Simulation summary

IrCsS2 [P63/mmc] by r2SCAN, harmonic -> vibrational entropy at 298 K by r2SCAN 127.6 J/(mol K), lowest phonon among the waves that double the cell (negative if imaginary) by r2SCAN 24 cm⁻¹, highest phonon at Γ without the LO shift by r2SCAN 343 cm⁻¹, mean phonon frequency by r2SCAN 203 cm⁻¹, zero-point energy by r2SCAN 37.8 meV per atom, most imaginary phonon (negative, or 0 if there is none) by r2SCAN 0 cm⁻¹
ErCuSb2 [P4/nmm] by r2SCAN, harmonic -> vibrational entropy at 298 K by r2SCAN 174.0 J/(mol K), lowest phonon among the waves that double the cell (negative if imaginary) by r2SCAN 11 cm⁻¹, highest phonon at Γ without the LO shift by r2SCAN 168 cm⁻¹, mean phonon frequency by r2SCAN 109 cm⁻¹, zero-point energy by r2SCAN 20.3 meV per atom, most imaginary phonon (negative, or 0 if there is none) by r2SCAN 0 cm⁻¹
SrCuAs [P63/mmc] by r2SCAN, harmonic -> vibrational entropy at 298 K by r2SCAN 113.7 J/(mol K), lowest phonon among the waves that double the cell (negative if imaginary) by r2SCAN 49 cm⁻¹, highest phonon at Γ without the LO shift by r2SCAN 198 cm⁻¹, mean phonon frequency by r2SCAN 133 cm⁻¹, zero-point energy by r2SCAN 24.7 meV per atom, most imaginary phonon (negative, or 0 if there is none) by r2SCAN 0 cm⁻¹
orthorhombic calcium dichloride (CaCl2) [Pnnm] by r2SCAN, harmonic -> vibrational entropy at 298 K by r2SCAN 108.9 J/(mol K), lowest phonon among the waves that double the cell (negative if imaginary) by r2SCAN 44 cm⁻¹, highest phonon at Γ without the LO shift by r2SCAN 250 cm⁻¹, mean phonon frequency by r2SCAN 156 cm⁻¹, zero-point energy by r2SCAN 29.0 meV per atom, most imaginary phonon (negative, or 0 if there is none) by r2SCAN 0 cm⁻¹ [expt.: standard entropy 104.6 J/(mol K)]